Calculated properties

DFT-r2SCAN predicts that CuAgSn [F-43m] has an imaginary part of the interband dielectric function at 3 eV of 17 and an imaginary part of the interband dielectric function at 5 eV of 3.9.
DFT-r2SCAN gives Pt9Al2Sn [P4/mmm, No. 123] an imaginary part of the interband dielectric function at 0.5 eV of 24, an imaginary part of the interband dielectric function at 0.75 eV of 18, an imaginary part of the interband dielectric function at 1 eV of 25, an imaginary part of the interband dielectric function at 1.25 eV of 31, an imaginary part of the interband dielectric function at 1.5 eV of 36 and an imaginary part of the interband dielectric function at 2 eV of 43.